First-principles data

According to r2SCAN, Mn6IrGa (space group No. 225) has a volume of the unit cell of 450.6 Å³, a number of formula units Z of 4 and a volume per atom of 14.08 Å³.

At the MACE-MPA-0 (machine-learned potential) level, Fe5Pt3 (space group No. 139) shows a volume of the unit cell (16 atoms) of 217.3 Å³.

At the r2SCAN level, Ti4Hg2C3 (space group No. 164) shows a unit cell volume (Z = 1) of 120.7 Å³.

According to r2SCAN+rVV10, Sr2SnSe4 (space group No. 40) has a unit cell volume of 843.1 Å³, a number of formula units Z of 4 and a volume per atom of 30.11 Å³.